V6Fe4Al2B [Fd-3m] was studied in GGA-PBE, where its unit cell volume (Z = 8) equals 1266 Å³ and its volume per atom equals 12.17 Å³.
Within r²SCAN+rVV10, monoclinic WO2 [P21/c] is found to have a unit cell volume of 132.2 Å³ and a number of formula units Z of 4.
Within r²SCAN, Mg5CdO6 [C2/m, monoclinic] is found to have a unit cell volume of 240.0 Å³ and a number of atoms in the cell of 24.
Within r²SCAN, antiperovskite Ca3BiN is found to have a unit cell volume (5 atoms) of 116.6 Å³.
Within HSE06+D3, AuBSe2 [I-42d, tetragonal] is found to have a unit cell volume of 290.2 Å³ and a number of formula units Z of 4.
AgBe15Ge16P32 [P-4, tetragonal] was studied in r²SCAN, where its unit cell volume equals 1132 Å³ and its number of atoms in the cell equals 64.
Within r²SCAN, Cu4Be [C2/m, monoclinic] is found to have a unit cell volume (20 atoms) of 214.6 Å³.
half-Heusler ScPtSb was studied in PET-OMat-S (machine-learned potential), where its unit cell volume (12 atoms) equals 260.9 Å³.
Within r²SCAN0, Hf2ZrS6 [Cm, monoclinic] is found to have a unit cell volume (18 atoms) of 408.8 Å³ and a volume per atom of 22.71 Å³.
NbV5Si2 [P-4m2, tetragonal] was studied in r²SCAN, where its unit cell volume (8 atoms) equals 107.6 Å³ and its volume per atom equals 13.45 Å³.
Within r²SCAN+D3(BJ)+SOC, LaAg2Si2 [I4/mmm, tetragonal] is found to have a unit cell volume (10 atoms) of 193.9 Å³.
AlInGa4P4As2 [Cm, monoclinic] was studied in GGA-PBEsol, where its unit cell volume (Z = 2) equals 522.3 Å³ and its volume per atom equals 21.76 Å³.
Within GGA-PBEsol, gallium(III) phosphate [I-4, tetragonal] is found to have a unit cell volume of 180.4 Å³ and a number of atoms in the cell of 12.
Within GGA-PBEsol, Ag9Pt [P4/mmm, tetragonal] is found to have a unit cell volume of 164.3 Å³, a number of formula units Z of 1 and a volume per atom of 16.43 Å³.
Within GGA-PBE, Ni2Ga3 [P-3m1, trigonal] is found to have a unit cell volume of 70.80 Å³, a number of atoms in the cell of 5 and a volume per atom of 14.16 Å³.
Rb6PtTe2 [Immm, orthorhombic] was studied in r²SCAN+rVV10, where its unit cell volume equals 839.0 Å³, its number of atoms in the cell equals 18 and its volume per atom equals 46.61 Å³.